Calculated properties

## monoclinic BaIrO3 (C2/m)
HSE06 hybrid DFT results
effective density of states in the valence band at room temperature: 3.1e+20 cm^-3

## MgV4O4(PO4)4 (P-1, #2)
r2SCAN+U results
effective density of states in the valence band at room temperature: 1.1e+21 cm^-3
energy offset ΔE to the next same-spin valence band: 0.04 eV
splitting between the highest spin-up and highest spin-down valence states: 0.81 eV

## BaMnF5 (P212121)
r2SCAN+U results
effective density of states in the valence band at room temperature: 1.2e+20 cm^-3
energy offset ΔE to the next same-spin valence band: 0.00 eV
splitting between the highest spin-up and highest spin-down valence states: 2.38 eV

## Bi6MnTe10 (R-3m)
r2SCAN+rVV10 results
effective density of states in the valence band at room temperature: 5.1e+18 cm^-3
energy offset ΔE to the next same-spin valence band: 0.00 eV
splitting between the highest spin-up and highest spin-down valence states: 0.02 eV

## Rb2KGdI6 (C2, #5)
r2SCAN+rVV10 results
effective density of states in the valence band at room temperature: 4.8e+19 cm^-3
energy offset ΔE to the next same-spin valence band: 0.10 eV
splitting between the highest spin-up and highest spin-down valence states: 0.07 eV

## Rb2GeVF6 (Fm-3m, #225)
r2SCAN+U results
effective density of states in the valence band at room temperature: 3.6e+21 cm^-3
energy offset ΔE to the next same-spin valence band: 0.00 eV
splitting between the highest spin-up and highest spin-down valence states: 2.44 eV

## CuSb2Xe2F16 (P21/c)
r2SCAN+rVV10 results
effective density of states in the valence band at room temperature: 9.6e+20 cm^-3
energy offset ΔE to the next same-spin valence band: 0.00 eV
splitting between the highest spin-up and highest spin-down valence states: 0.78 eV

## Na2TiVO5 (Cmc21, #36)
r2SCAN+U results
effective density of states in the valence band at room temperature: 7.2e+20 cm^-3
energy offset ΔE to the next same-spin valence band: 0.00 eV
splitting between the highest spin-up and highest spin-down valence states: 1.56 eV

## CsCdPdBr6 (C2, #5)
r2SCAN+rVV10 results
effective density of states in the valence band at room temperature: 3.2e+20 cm^-3
energy offset ΔE to the next same-spin valence band: 0.73 eV
splitting between the highest spin-up and highest spin-down valence states: 0.78 eV